{"compound": "Li4NBr", "space_group": "R-3m", "method": "r2SCAN+rVV10", "cell volume V (hexagonal axes, 18 atoms) [Å³]": 241.9}
{"compound": "TaAs2", "space_group": "C2/m", "method": "r2SCAN", "unit-cell volume (Z = 4) [Å³]": 217.0}
{"compound": "Co5Ir2", "space_group": "C2/m", "method": "PBEsol", "unit cell volume [Å³]": 158.6, "number of formula units Z": 2, "volume per atom [Å³]": 11.33}
{"compound": "MgTlSb", "space_group": "P4/nmm", "method": "PBEsol", "cell volume (Z = 2) [Å³]": 169.1}
{"compound": "CsKB2Br8", "space_group": "P-3", "method": "r2SCAN+rVV10", "conventional cell volume [Å³]": 374.5, "number of atoms in the cell": 12}
{"compound": "Mg2B2O5", "space_group": "P21/c", "method": "r2SCAN", "unit cell volume (Z = 4) [Å³]": 341.3, "volume per atom [Å³]": 9.480}
{"compound": "CdZn3Se4", "space_group": "P-43m", "method": "PBEsol", "unit cell volume [Å³]": 190.6, "number of formula units Z": 1, "volume per atom [Å³]": 23.82}
{"compound": "La3Li3Bi4", "space_group": "I-43d", "method": "MACE-MPA-0 (machine-learned potential)", "volume of the conventional unit cell (Z = 4) [Å³]": 1078, "volume per atom [Å³]": 26.96}
{"compound": "Na3PtAu2", "space_group": "Cmcm", "method": "r2SCAN", "cell volume (24 atoms) [Å³]": 490.3}
{"compound": "Bi2RuAlO6", "space_group": "P4/mmm", "method": "PBEsol", "unit-cell volume (10 atoms) [Å³]": 113.8}
{"compound": "Ba4AgAs", "space_group": "P2/m", "method": "r2SCAN", "cell volume V [Å³]": 314.3, "number of formula units Z": 1}
{"compound": "La3CuSnSe7", "space_group": "P63", "method": "PBEsol", "cell volume V (Z = 2) [Å³]": 610.0, "volume per atom [Å³]": 25.42}
{"compound": "SrZnGa2", "space_group": "Cmcm", "method": "MACE-MPA-0 (machine-learned potential)", "cell volume (16 atoms) [Å³]": 346.8}
{"compound": "antiperovskite Li3SeF", "method": "GAM", "unit cell volume [Å³]": 67.10, "number of formula units Z": 1, "volume per atom [Å³]": 13.42}
{"compound": "CsTi3Bi5", "space_group": "P6/mmm", "method": "r2SCAN", "volume of the unit cell (9 atoms) [Å³]": 284.3}
{"compound": "V2Rh4O9", "space_group": "Pbam", "method": "PBE+U", "volume of the conventional unit cell [Å³]": 357.9, "number of atoms in the cell": 30}
{"compound": "wurtzite InAs", "method": "TPSS", "cell volume V (Z = 2) [Å³]": 116.8}
{"compound": "Rh2Ni", "space_group": "P-3m1", "method": "PET-OMat-S (machine-learned potential)", "cell volume V (Z = 1) [Å³]": 39.37}
{"compound": "willemite-II Si3N4", "method": "GFN1-xTB (tight binding)", "unit cell volume (Z = 4) [Å³]": 291.9}
{"compound": "YPt5Al2", "space_group": "I4/mmm", "method": "PBEsol", "volume of the unit cell [Å³]": 248.4, "number of formula units Z": 2}
{"compound": "As2O3", "space_group": "P21", "method": "HSE06+D3", "conventional cell volume [Å³]": 315.8, "number of atoms in the cell": 20}
{"compound": "matlockite-type BaFCl", "method": "PBE", "volume of the conventional unit cell [Å³]": 143.9, "number of atoms in the cell": 6}
{"compound": "Cd2CuP2O8", "space_group": "P-1", "method": "r2SCAN", "cell volume V (Z = 1) [Å³]": 164.4, "volume per atom [Å³]": 12.64}
{"compound": "Li5Ir2AlSi2", "space_group": "R-3m", "method": "PBE", "cell volume V (hexagonal axes) [Å³]": 433.5, "number of formula units Z": 3}